DFT results

Calculations on the Cu interstitial in Al₂₅Hf₁₂.₅O₆₂.₅ glass (mean across sites) with HSE06 (remark: this method failed its lab check; a learned potential made the glass) yield a double donor level (2+/+) above E_v of 2.18 eV, a double donor level (2+/+) below E_c of 3.55 eV, a transition level (+/−) above E_v of 4.74 eV and a transition level (+/−) below E_c of 0.99 eV.
With r2SCAN, we obtain for the (01-15) surface of Y2Mn3Al (R-3m) a surface energy σ of 1.33 J/m^2.
With r²SCAN shifted to the HSE06 gap, we obtain for CsRb2MgF5 (Immm) a n(0) of 1.47, a high-frequency relative permittivity of 2.15, a refractive index at 589 nm of 1.47, a Δn (long-wavelength limit) of 0.007, a birefringence at a wavelength of 589 nm of 0.007 and an Abbe value of 96.
Calculations on CsCu2AtCl2 (P21/m) with r²SCAN+rVV10 yield an energy separation between the two highest valence bands of 0.00 eV.
Calculations on HfTiPdCu (P4mm) with r2SCAN yield a copper 3d occupation number per atom of 9.7 and a centre of gravity of the occupied Cu 3d states with respect to the Fermi energy of -3.25 eV.
With HSE06, we obtain for RbAuTlSb (Amm2, #38) a computed band gap of 0.00 eV.
With r2SCAN, we obtain for Y₃ScCSb₂ (Immm, #71) a total magnetic moment per atom of 0.20 μB per atom.
With r2SCAN, we obtain for Ba8RhPdAg2 (P2/m) a Bader partial charge averaged over Ba sites of 0.87 e, a Bader partial charge averaged over Rh sites of -2.02 e, a Bader partial charge averaged over Pd sites of -1.79 e and a Bader partial charge averaged over Ag sites of -1.57 e.
With r2SCAN, we obtain for MgRhCuGa (F-43m, #216) an interband contribution to ε_2 at 3 eV of 8.1 and an interband contribution to ε_2 at 5 eV of 6.6.
Calculations on V₈Mn₂Fe (C2/m, #12) with r2SCAN yield a D(E_F) of 0.53 per eV per atom.
Calculations on LiInSe2 (P-4m2) with r²SCAN+D3(BJ) yield an atomic volume of 25.6 Å3/atom.
Calculations on a vacancy on the Er sublattice in PrErH₂Cl₄ (P-6m2, #187) with HSE06 (remark: further charges may be stable; 4f levels left out) yield a transition level (+/−) above E_v of 2.43 eV and a transition level (+/−) below E_c of 2.57 eV.